Calculated properties

| formula | space group | system | method | remark | minimum stable defect charge q [e] |
|---|---|---|---|---|---|
| cubic BN | F-43m, no. 216 | complex formed by sulfur substituting for nitrogen and carbon substituting for boron (S_N–C_B) | HSE06 | C_B–S_N(-2) can rearrange into a lower defect; C_B–S_N(-2) has rearranged away from the named sites; C_B–S_N can rearrange into a lower defect; shallow levels aren't counted | -2 |
| cubic In2O3 | - | complex formed by an oxygen vacancy and nitrogen substituting for oxygen (V_O–N_O) | HSE06 | shallow levels aren't counted | 1 |